First-principles data

| Compound | Symmetry | Theory | Magnitude of the Pa spin magnetic moment with spin-orbit coupling [Bohr magnetons] | Magnitude of the Ti spin magnetic moment with spin-orbit coupling [Bohr magnetons] |
|---|---|---|---|---|
| Li₃Pa₂TiSe₆ | #12 | r2SCAN | 1.05 | 1.35 |